Computed values

Calculations on BaNH [P-3m1] with a learned potential, which relaxed it where DFT didn't yield a volume, as a learned potential alone relaxes it of 20.25 Å³ per atom, a formation energy, as a learned potential alone relaxes it of -0.413 eV per atom and an energy above rivals, as a learned potential alone relaxes it of 274 meV per atom.
Calculations on NbK₂O₂F₂ [I4/mmm, tetragonal] with a learned potential, which relaxed it where DFT didn't yield a volume, as a learned potential alone relaxes it of 15.21 Å³ per atom, a formation energy, as a learned potential alone relaxes it of -2.801 eV per atom and an energy above rivals, as a learned potential alone relaxes it of 81 meV per atom.
With the learned potential PET-MAD, at its own relaxed structure and not DFT's, we obtain for La7Pt4As6 [R3m] a volume, as a learned potential alone relaxes it of 25.78 Å³ per atom, a formation energy, as a learned potential alone relaxes it of -1.545 eV per atom and an energy above rivals, as a learned potential alone relaxes it of 33 meV per atom.
Calculations on Cu₂La₂BaSb₄ [P4/nmm, tetragonal] with the learned potential PET-MAD, at its own relaxed structure and not DFT's yield a volume, as a learned potential alone relaxes it of 29.11 Å³ per atom, a formation energy, as a learned potential alone relaxes it of -0.924 eV per atom and an energy above rivals, as a learned potential alone relaxes it of 62 meV per atom.
Calculations on Tl3ReO5 [P63mc] with the learned potential PET-MAD, at its own relaxed structure and not DFT's yield a volume, as a learned potential alone relaxes it of 23.17 Å³ per atom, a formation energy, as a learned potential alone relaxes it of -1.299 eV per atom and an energy above rivals, as a learned potential alone relaxes it of 32 meV per atom.
With a learned potential, which relaxed it where DFT didn't, we obtain for NaKO [P-1, triclinic] a volume, as a learned potential alone relaxes it of 18.28 Å³ per atom, a formation energy, as a learned potential alone relaxes it of -1.269 eV per atom and an energy above rivals, as a learned potential alone relaxes it of 42 meV per atom.
Calculations on Fe₂Mn₂Ba₃O₈ [P1, triclinic] with a learned potential, which relaxed it where DFT didn't yield a volume, as a learned potential alone relaxes it of 17.18 Å³ per atom, a formation energy, as a learned potential alone relaxes it of -2.287 eV per atom and an energy above rivals, as a learned potential alone relaxes it of 74 meV per atom.
With a learned potential, which relaxed it where DFT didn't, we obtain for Cu3MoO6 [P1] a volume, as a learned potential alone relaxes it of 10.78 Å³ per atom, a formation energy, as a learned potential alone relaxes it of -1.185 eV per atom and an energy above rivals, as a learned potential alone relaxes it of 78 meV per atom.